Calculated properties

[r²SCAN] Au4 Ba3 (No. 63): unscreened Drude plasma frequency ħω_p = 2.85 eV, minimum Drude plasma frequency over polarization directions = 2.78 eV, lowest plasmon frequency = 7.80 eV, plasmonic figure of merit −ε′/ε″ at 633 nm = 0.31, αs (opaque sample) = 48 %, T_lum (film thickness 10 nm) = 40 %
[dielectric-dependent PBE0] a-HfO2/3C-SiC stack (remark: a learned potential made the glass; this method failed its lab check): calculated Eg of the dielectric = 6.231 eV
[Boltzmann equation in the hybrid HSE06] h-MgO (P63/mmc), temperature: 300, grain: 1: orientationally averaged κph at room temperature from the BTE with HSE06 force constants = 78.00 W/(m K), lattice thermal conductivity along the least conductive direction at room temperature (BTE, HSE06) = 56.09 W/(m K), κL anisotropy (max/min) at room temperature from the HSE06 phonon BTE = 2.17, HSE06 mean relative line width of the phonon modes at room temperature from the Peierls-Boltzmann equation = 0.80 %, wave-like tunneling fraction of κL at room temperature from the Boltzmann transport equation with HSE06 = 0.00 %, direction-averaged κL for 1 nm grains at room temperature from the HSE06 phonon BTE = 2.57 W/(m K); vs experiment: MgO (Fm-3m): thermal conductivity 37 W/(m K) (ceramic, 300 K)
[PBEsol] (11-20) Na1 Se2 Sm1 surface (No. 166), 4.2 Å film: WF = 4.74 eV
[r2SCAN+rVV10] C14H12Br2N2Pb (C2/c): average Bader volume per N atom = 14.7 Å³, average Bader volume per H atom = 6.7 Å³, average Bader volume per Pb atom = 25.1 Å³, average Bader volume per C atom = 9.9 Å³, average Bader volume per Br atom = 42.1 Å³
[r²SCAN] Ca1 Ge1 Mg3 N4 (No. 88): modulus of the germanium nuclear quadrupole coupling e²Qq/h = 17.4 MHz, frequency of the uppermost Ge NQR line = 2.78 MHz
[r2SCAN+rVV10 with HSE06 band edges] AlInN2(110) (Pmc2_1) [wurtzite (10-10)]/Ba2HfS4(110) (I4/mmm): valence band offset Ev(film) − Ev(substrate) = 0.0189 eV, conduction band offset Ec(film) − Ec(substrate) = 0.911 eV
[PET-MAD-S 1.6 (machine-learned potential)] Al1 C2 Hf4 P1 (No. 187): softest optical mode frequency at q = 0 (negative if unstable) = 70.75 1/cm